Computed values

* trigonal PuGa₃: r²SCAN unsigned on-site spin magnetic moment (Pu, w/ SOC) 4.67 μB
* rhombohedral Na₂TcI₆ (space group R3̄, #148): r2SCAN+rVV10 unsigned on-site spin magnetic moment (Tc, w/ SOC) 2.36 μB
* tetragonal KEuCu₂Te₄ (space group P4mm, #99): r2SCAN+rVV10 unsigned on-site spin magnetic moment (Eu, w/ SOC) 6.77 μB, total spin moment M_spin with spin–orbit coupling (SOC) 6.71 μB per formula unit
* monoclinic Ba₂RhNpS₆ (space group C2/m, #12): r²SCAN unsigned on-site spin magnetic moment (Np, w/ SOC) 2.14 μB, total spin moment M_spin with spin–orbit coupling (SOC) 1.90 μB per formula unit